* Mg3NSb (space group Pm-3m): DFT-PBEsol unit cell volume 81.71 Å³, number of formula units Z 1
* Mg3Au2In (space group P4/mmm): DFT (LDA) unit cell volume 109.4 Å³, number of atoms in the cell 6
* Li2NbO6Ta (space group C2/m): MACE-MPA-0 (machine-learned potential) unit-cell volume 504.2 Å³, number of formula units Z 4
* HfNb2O8V (space group Cmmm): SevenNet-l3i5 (machine-learned potential) unit-cell volume 292.7 Å³, number of formula units Z 2, volume per atom 12.20 Å³
* O12PbPu3Tl4 (space group Im-3m): DFT (r2SCAN) unit cell volume 658.0 Å³, number of formula units Z 2
* NiRh2Te4 (space group C2/m): DFT (r2SCAN) volume of the unit cell 303.7 Å³, number of atoms in the cell 14, volume per atom 21.69 Å³
* Nb2MnCo3 (space group P63/mmc): PET-OMat-S (machine-learned potential) cell volume V (12 atoms) 154.3 Å³, volume per atom 12.86 Å³
* Ge2N4Si (space group Pm): PET-OMAD-S (machine-learned potential) volume of the conventional unit cell 163.9 Å³, number of formula units Z 2